Simulation summary

formula, space group, functional, "unit-cell volume (hexagonal axes, Z = 3) [Å³]"
CsCdP7 (cesium cadmium phosphide), #146, r²SCANh, 840.8